formula; space group; system; method; result
cerium bismuth selenide CeBi3Se6; P2_1/m, no. 11; -; r²SCAN+rVV10; "shear modulus 16 GPa; Young's modulus 43 GPa"
Zr2I2BrCl; P1, no. 1; -; r²SCAN+D3(BJ); formation energy -1.5 eV/atom
LuRuSn intermetallic; P4/nmm, no. 129; on the lattice of LaRuSn; DFT-r2SCAN; "density of states within about 0.2 eV of the Fermi level 0.693 states/eV per atom; Drude plasma energy (mean over directions) 3.140 eV; Drude plasma energy (in the basal plane) 3.295 eV; Drude plasma energy (along c) 2.805 eV; resistivity times mean free path, ρλ (mean over directions) 19.31 10⁻¹⁶ Ω m²; resistivity times mean free path, ρλ (in the basal plane) 17.84 10⁻¹⁶ Ω m²"
barium calcium silver arsenide BaCaAg2As2; P-3m1, no. 164; -1.5% uniaxial strain along [11-20]; DFT-r2SCAN; "energy relative to the unstrained cell 1.841 meV/atom; uniaxial stress, positive in tension -1.555 GPa"
cesium lutetium scandium sulfide Cs2LuScS4; R-3m, no. 166; -; DFT-HSE06; bulk modulus 47 GPa
4H-SiC; P63mc; Si on C's site, site 2a at 0 0 0.19; DFT-HSE06; emission width at 300 K (electron capture at charge +1) 0.44 eV
orthorhombic SrBi2Ta2O9(100)/trigonal BaMg2As2(0001) heterostructure; -; -; r²SCAN+rVV10 with HSE06 band edges; "valence offset (film less substrate) -2.41 eV; conduction offset (film less substrate) -0.25 eV"
BaMnSe3; C2/c; -; DFT-HSE06; theoretical band gap 0.2 eV
Ni2Pt3; Cmmm; -; DFT-r2SCAN; "largest atomic moment 1.02 μB; magnetisation 0.48 T; size of the spin polarisation at Fermi level 60 %; lead of parallel spins over the best other order 10 meV per magnetic atom"
Tb2O(SeO3)2; P4_2/ncm, no. 138; -; DFT-r2SCAN; "rms displacement at 298 K (Tb, c) 0.067 Å; rms displacement at 298 K (Tb, perpendicular to c) 0.071 Å; rms displacement at 298 K (Se, c) 0.074 Å; rms displacement at 298 K (Se, perpendicular to c) 0.071 Å; rms displacement at 298 K (O, c) 0.087 Å; rms displacement at 298 K (O, perpendicular to c) 0.091 Å"
CaLaCuAl7 intermetallic; P4mm, no. 99; -; DFT-r2SCAN; theoretical band gap 0.0 eV
YAlTeO6; P-31c, no. 163; vacancy on the tellurium sublattice (V_Te); r²SCAN with HSE06 band edges; "unpaired electrons (charge +1) 1; unpaired electrons (charge 0) 0.00; unpaired electrons (charge -1) 1; unpaired electrons (charge -2) 0.00; unpaired electrons (charge -4) 2"